Simulation summary

DFT-r2SCAN gives Nb$_{14}$SbW (Cmmm, no. 65) a free-carrier plasma energy without interband screening of 4.79 eV, a minimum unscreened ħω_p over polarizations of 3.66 eV, a lowest plasmon energy ħω_pl of 21.35 eV, a −ε$_{1}$/ε$_{2}$ at 633 nm of 0.26, an opaque-surface solar absorptance α$_{sol}$ of 33 % and a visible light transmission (VLT) through a 10 nm film of 20 %.
r²SCAN+rVV10 gives cubic Ti$_{3}$AlN(110) on top of tetragonal MnF$_{2}$(100) (remark: this method failed a lab check: work of separation) an interface separation energy of 2.19 J/m^2.
r²SCAN shifted to the HSE06 gap gives CaH$_{8}$Li$_{2}$Ni (P$\bar{3}$m1, no. 164) a n$_{∞}$ of 2.09, a high-frequency dielectric constant of 4.35, a n(589 nm) of 2.20, a birefringence in the long-wavelength limit of 0.035, an optical anisotropy Δn (589 nm) of 0.008 and a direct optical absorption onset E$_{onset}$ at 1 μm⁻¹ of 2.92 eV.
r²SCAN with HSE06 band edges gives a substitutional nitrogen impurity at the oxygen site (NO) in BiMg$_{2}$O$_{6}$P (Pnma, no. 62) (site 4c at 0.26 0.25 0.31) a zero-phonon transition energy for electron capture by the q = 0 defect of 2.77 eV, a Franck-Condon shift d$_{FC}$ for capture of an electron by a center of charge 0 of 1.39 eV, a mean phonon energy ħω for electron capture at q = 0 of 70 meV, a lower bound on the Huang–Rhys factor S for electron capture in charge state 0 of 19.9, a classical electron capture barrier for charge state 0 of 0.35 eV and an emission peak energy for radiative electron capture in charge state 0 of 1.39 eV.
DFT-r2SCAN predicts that CuGa$_{3}$Ir (C2/m, no. 12) has a plasma energy ħω_p of 4.40 eV, a v$_{F}$,rms of 6.86 ×10⁵ m/s, a ρ$_{0λ}$ product of 18.1 ×10⁻¹⁶ Ω m², a min. plasma freq. of 3.56 eV, a largest intraband plasma frequency of 5.16 eV and a ρ × λ (best axis) of 13.5 ×10⁻¹⁶ Ω m².
DFT-r2SCAN predicts that a neutral Ti vacancy in TiIrGe (P-6m2) (36-atom cell) (remark: doubtful: the average over energy may be far from the value at the Fermi level itself, and can even change the other way) has a near-Fermi-level density of states (DOS, window half-width ≈ 0.4 eV) of 0.626 states/eV per atom.
r²SCAN+U predicts that zircon-type CrNdO$_{4}$ has a ⟨μ$_{spin}$(Cr)⟩ including induced moments of 1 μB.
r²SCAN+rVV10 gives Im-3m Ta(110) on P-3m1 CaMg2As2(0001), fit 3 (remark: this method failed a lab check: work of separation) an interface separation energy of 1.65 J/m^2.
DFT-HSE06 predicts that Cl$_{6}$Cs$_{2}$Os (I4/mmm, no. 139) has a calculated minimum direct energy gap of 1.60 eV.
DFT-PBEsol gives KLaTe2 (R-3m) a calculated E$_{g}$^dir of 2.041 eV.
DFT-HSE06 predicts that Ca$_{3}$LiMg$_{5}$P$_{5}$S (P3m1, no. 156) has a calculated minimum direct energy gap of 2.85 eV, a mass density of 2.29 g/cm3 and an energy relative to competing phases of 13 meV per atom.
DFT-r2SCAN predicts that RuV$_{8}$ (I4/mmm, no. 139) has a real part of the dielectric function at 633 nm of 2.3 and an optical dielectric constant (imaginary part, 633 nm) of 32.
DFT-r2SCAN gives Y2AgBiO6 (R3) a calculated band gap of the nonpolar reference structure of 0.85 eV.
PET-OMAD-S (machine-learned potential) predicts that Zr7TaSi8 (Cm) has a formation energy of -0.97 eV/atom.
DFT-r2SCAN gives Rh$_{6}$ZnZr$_{5}$ (Immm, no. 71) a plasma energy ħω_p of 3.74 eV, a v$_{F}$,rms of 3.55 ×10⁵ m/s, a ρ$_{0λ}$ product of 13.5 ×10⁻¹⁶ Ω m², a min. plasma freq. of 2.87 eV, a largest intraband plasma frequency of 4.40 eV and a ρ × λ (best axis) of 10.4 ×10⁻¹⁶ Ω m².
DFT-r2SCAN gives Y4Ru3Zn (P4/mmm) an interband part of Im ε(ω) at a photon energy of 3 eV of 12 and an interband part of Im ε(ω) at a photon energy of 5 eV of 9.8.
DFT-r2SCAN gives LaMg$_{10}$Sr (Pmmm, no. 47) an interband part of Im ε(ω) at a photon energy of 0.5 eV of 68, an interband part of Im ε(ω) at a photon energy of 0.75 eV of 46, an interband part of Im ε(ω) at a photon energy of 1 eV of 41, an interband part of Im ε(ω) at a photon energy of 1.25 eV of 36, an interband part of Im ε(ω) at a photon energy of 1.5 eV of 33 and an interband part of Im ε(ω) at a photon energy of 2 eV of 17.
DFT-HSE06 predicts that a gallium vacancy defect paired with a substitutional tellurium impurity at the phosphorus site (VGa–TeP) in zinc-blende GaP (F$\bar{4}$3m, no. 216) (remark: v_Ga can rearrange into a lower defect) has a pair binding energy (Fermi energy at the valence band edge, energy released on pairing) of 0.98 eV, a pair binding energy (Fermi energy at mid-gap, energy released on pairing) of 1.90 eV, a pair binding energy (Fermi energy at the conduction band edge, energy released on pairing) of 1.90 eV and a pair binding energy (neutral defects, energy released on pairing) of 2.98 eV.
Measurements on ClNa (Fm-3m) find a refractive index of 1.544 (rocksalt, white light). BLYP gives rock-salt ClNa (Fm$\bar{3}$m, no. 225) (remark: of the electrons alone, at long wavelengths) a refractive index of 1.56 and a double refraction of 0.000.
DFT-r2SCAN gives AgS$_{3}$SrY (P2$_{1}$/m, no. 11) an average Ag Bader charge of 0.22 e, an average Sr Bader charge of 1.56 e, an average Y Bader charge of 2.02 e and an average S Bader charge of -1.27 e.
DFT-r2SCAN predicts that Mo2RuAl (Immm) (remark: metallic, and in good metals electrons carry most of the heat) has an electronic thermal conductivity κ$_{e}$ at 300 K estimated using the Wiedemann-Franz law of 63 W/mK, a ratio of bulk modulus to shear modulus of 1.89, a longitudinal acoustic velocity of 6.77 km/s, a transverse wave speed c$_{T}$ of 3.77 km/s, a mean sound speed of 4.20 km/s, a Debye temperature (Θ$_{D}$) of 513 K and a minimum phonon thermal conductivity of 1.3 W/mK.
r²SCAN+rVV10 gives aluminum yttrium hafnium oxynitride glass (Al$_{0.76}$Y$_{0.14}$Hf$_{0.1}$O$_{0.711}$N$_{0.559}$) (remark: a learned potential made the glass) a ρ of 4.303 g/cm3, a Young's modulus of 165.134 GPa, a mean cation coordination number of 4.579, a mean nearest-neighbour bond distance of 1.972 Å and a formation energy per atom (E$_{form}$) of -2.468 eV/atom.
r²SCAN+U predicts that GeO$_{6}$V$_{2}$ (P$\bar{1}$, no. 2) has a magnetization M of 0.22 μB/atom.
SevenNet-0 (machine-learned potential) predicts that ordered TlCd$_{0.5}$Zn$_{0.5}$F$_{3}$ (P4/mmm, no. 123) has a G$_{VRH}$ of 22.17 GPa, a Hill-averaged Young's modulus of 59.06 GPa, a C11 of 96.97 GPa, a C12 of 40.34 GPa, a C13 of 39.00 GPa and a C33 of 96.25 GPa.